{"formula": "monoclinic ZrO2", "sg": "P21/c, No. 14", "case": "fluorine-carbon pair (F_i–C_O)", "xc": "PBE0", "remark": "C_O–F_i can rearrange into a lower defect; F_i can rearrange into a lower defect", "association energy for C_O^2- + F_i^1- ⇌ (C_O-F_i)^3- (energy released on pairing) [eV]": -0.15}
{"formula": "monoclinic HfO2", "sg": "P21/c", "case": "Ca on Hf's site next to Sn on Hf's site", "xc": "r2SCAN", "association energy for Ca_Hf^2- + Sn_Hf^0 ⇌ (Ca_Hf-Sn_Hf)^2- (energy released on pairing) [eV]": 0.09}
{"formula": "wurtzite ZnO", "sg": "P63mc", "case": "Na on Zn's site next to interstitial Li", "xc": "r2SCAN", "remark": "a level of Na_Zn may be missing", "association energy for Na_Zn^1- + Li_i^1+ ⇌ (Na_Zn-Li_i)^0 (energy released on pairing) [eV]": 0.63}
{"formula": "θ-Al2O3", "case": "vacancy-nitrogen pair (V_Al–N_O)", "xc": "HSE06", "remark": "N_O–v_Al(-4) may not be converged; N_O–v_Al can rearrange into a lower defect; v_Al(-3) may not be converged", "association energy for n-type limit, EF = Ec (energy released on pairing) [eV]": -1.31}